DFT results

Task: estimate the DFT (r2SCAN) result for TiZrPb2O6 in P4mm.
Answer: magnitude of e²qQ/h at the Ti site 15.7 MHz and highest NQR transition frequency for Ti 3.36 MHz

Q: What does DFT (r2SCAN) give for Sr4Al6O16S in I-43m?
A: The magnitude of e²qQ/h at the Al site is 3.79 MHz, the highest NQR transition frequency for Al is 1.14 MHz and the principal EFG component V_zz at the S site is 0.00 ×10²¹ V/m².

Q: What does r2SCAN+rVV10 give for Sr2EuSe3 in P-3m1?
A: The magnitude of e²qQ/h at the Eu site is 17.3 MHz and the highest NQR transition frequency for Eu is 5.19 MHz.

Task: estimate the DFT (r2SCAN) result for Ir5NiSc2B2 in P4/mbm.
Answer: magnitude of e²qQ/h at the Ni site 15.5 MHz, highest NQR transition frequency for Ni 7.74 MHz, principal EFG component V_zz at the B site 0.34 ×10²¹ V/m², magnitude of e²qQ/h at the B site 0.334 MHz and highest NQR transition frequency for B 0.167 MHz

Q: What does DFT (r2SCAN) give for AlGaMn2 in Pmmm?
A: The magnitude of e²qQ/h at the Ga site is 13.2 MHz, the highest NQR transition frequency for Ga is 7.63 MHz, the principal EFG component V_zz at the Al site is -1.08 ×10²¹ V/m², the quadrupole asymmetry parameter for aluminum is 0.89, the magnitude of e²qQ/h at the Al site is 3.82 MHz and the highest NQR transition frequency for Al is 1.03 MHz.

Q: What does r2SCAN+rVV10 give for ThCsS3 in C2/m?
A: The magnitude of e²qQ/h at the Th site is 997 MHz and the highest NQR transition frequency for Th is 279 MHz.

Q: What does DFT (r2SCAN) give for Al3NiNb3Ge2 in P-62m?
A: The magnitude of e²qQ/h at the Ni site is 1.53 MHz, the highest NQR transition frequency for Ni is 0.767 MHz, the principal EFG component V_zz at the Al site is -1.42 ×10²¹ V/m², the quadrupole asymmetry parameter for aluminum is 0.30, the magnitude of e²qQ/h at the Al site is 5.03 MHz and the highest NQR transition frequency for Al is 1.48 MHz.

Q: What does DFT (r2SCAN) give for Sr2Rh4ZnAs3 in P-4m2?
A: The magnitude of e²qQ/h at the Zn site is 4.39 MHz and the highest NQR transition frequency for Zn is 1.32 MHz.

Q: What does DFT (r2SCAN) give for SnKCsO3 in C2/c?
A: The magnitude of e²qQ/h at the K site is 3.29 MHz, the highest NQR transition frequency for K is 1.75 MHz, the principal EFG component V_zz at the Sn site is -9.84 ×10²¹ V/m² and the quadrupole asymmetry parameter for tin is 0.96.

Q: What does r2SCAN+rVV10 give for InAsTe3 in P21/m?
A: The magnitude of e²qQ/h at the As site is 23.5 MHz and the highest NQR transition frequency for As is 13.5 MHz.

Task: estimate the r2SCAN+U result for Ti2CeBaO5 in P4/mmm.
Answer: magnitude of e²qQ/h at the Ti site 16.0 MHz and highest NQR transition frequency for Ti 3.43 MHz

Q: What does r2SCAN+U give for NiTcO5 in C2/c?
A: The magnitude of e²qQ/h at the Tc site is 14.9 MHz and the highest NQR transition frequency for Tc is 2.41 MHz.

Task: estimate the DFT (r2SCAN) result for Ni4Ti2ZrSb4 in I-42m.
Answer: magnitude of e²qQ/h at the Ti site 1.34 MHz, highest NQR transition frequency for Ti 0.286 MHz, principal EFG component V_zz at the Ni site -3.21 ×10²¹ V/m², quadrupole asymmetry parameter for nickel 0.58, magnitude of e²qQ/h at the Ni site 12.6 MHz and highest NQR transition frequency for Ni 6.62 MHz

Task: estimate the DFT (r2SCAN) result for Al9TaSc2 in P4/mmm.
Answer: magnitude of e²qQ/h at the Ta site 595 MHz and highest NQR transition frequency for Ta 127 MHz

Q: What does DFT (r2SCAN) give for Zn8Ni4La in I4/mmm?
A: The magnitude of e²qQ/h at the Ni site is 12.6 MHz and the highest NQR transition frequency for Ni is 6.33 MHz.

Task: estimate the r2SCAN+rVV10 result for Y6Sb3AsS2 in C2/m.
Answer: magnitude of e²qQ/h at the S site 2.36 MHz and highest NQR transition frequency for S 1.18 MHz

Task: estimate the r2SCAN+U result for NiEr2BaO5 in Immm.
Answer: magnitude of e²qQ/h at the Ni site 53.2 MHz and highest NQR transition frequency for Ni 26.6 MHz

Task: estimate the DFT (r2SCAN) result for Ba2Pd3Sn in R-3m.
Answer: magnitude of e²qQ/h at the Pd site 124 MHz, highest NQR transition frequency for Pd 36.4 MHz, principal EFG component V_zz at the Sn site 8.58 ×10²¹ V/m² and quadrupole asymmetry parameter for tin 0.00

Task: estimate the DFT (r2SCAN) result for Cu3CsO2 in P-3m1.
Answer: magnitude of e²qQ/h at the Cu site 39.0 MHz, highest NQR transition frequency for Cu 19.5 MHz, principal EFG component V_zz at the O site 0.86 ×10²¹ V/m², quadrupole asymmetry parameter for oxygen 0.00, magnitude of e²qQ/h at the O site 0.532 MHz and highest NQR transition frequency for O 0.160 MHz

Task: estimate the DFT (r2SCAN) result for Cu2CaO4 in I41/amd.
Answer: magnitude of e²qQ/h at the Cu site 78.3 MHz, highest NQR transition frequency for Cu 39.4 MHz, principal EFG component V_zz at the O site -11.4 ×10²¹ V/m², quadrupole asymmetry parameter for oxygen 0.16, magnitude of e²qQ/h at the O site 7.05 MHz and highest NQR transition frequency for O 2.11 MHz

Q: What does DFT (r2SCAN) give for SnIn3Na3S8 in R-3m?
A: The magnitude of e²qQ/h at the In site is 30.1 MHz, the highest NQR transition frequency for In is 4.95 MHz, the principal EFG component V_zz at the Sn site is 1.11 ×10²¹ V/m² and the quadrupole asymmetry parameter for tin is 0.00.

Q: What does DFT (r2SCAN) give for NiHfB4 in Pbam?
A: The magnitude of e²qQ/h at the Ni site is 11.9 MHz and the highest NQR transition frequency for Ni is 6.10 MHz.

Q: What does DFT (r2SCAN) give for Li10N3Br in P-6m2?
A: The magnitude of e²qQ/h at the Br site is 15.3 MHz and the highest NQR transition frequency for Br is 7.63 MHz.

Q: What does r2SCAN+rVV10 give for AgCuBa2As2 in P-6m2?
A: The magnitude of e²qQ/h at the Cu site is 49.8 MHz, the highest NQR transition frequency for Cu is 24.9 MHz, the principal EFG component V_zz at the Ag site is 23.8 ×10²¹ V/m² and the quadrupole asymmetry parameter for silver is 0.00.